At the DFT-r2SCAN level, cubic Yb (ytterbium) (Fm-3m, no. 225) shows a states at the Fermi level per eV per atom of its element (Yb 5d) of 0.46 and a states at the Fermi level per eV per atom of its element (Yb 4f) of 0.26.
At the DFT-r2SCAN level, orthorhombic FeNi<sub>9</sub>Y<sub>2</sub> (Cmmm, no. 65) shows a states at the Fermi level per eV per atom of its element (Y 4d) of 0.31, a states at the Fermi level per eV per atom of its element (Fe 3d) of 0.56 and a states at the Fermi level per eV per atom of its element (Ni 3d) of 0.63.
At the DFT-r2SCAN level, orthorhombic Ba<sub>2</sub>Ga<sub>16</sub>Pt<sub>9</sub> (Immm, no. 71) shows a states at the Fermi level per eV per atom of its element (Ba 5d) of 0.44, a states at the Fermi level per eV per atom of its element (Pt 5d) of 0.22, a states at the Fermi level per eV per atom of its element (Ga 4s) of 0.053 and a states at the Fermi level per eV per atom of its element (Ga 4p) of 0.33.
At the DFT-r2SCAN level, tetragonal Ag<sub>2</sub>Pd<sub>5</sub>Sb (I4/mmm, no. 139) shows a states at the Fermi level per eV per atom of its element (Pd 4d) of 0.37, a states at the Fermi level per eV per atom of its element (Ag 4d) of 0.069, a states at the Fermi level per eV per atom of its element (Sb 5s) of 0.051 and a states at the Fermi level per eV per atom of its element (Sb 5p) of 0.60.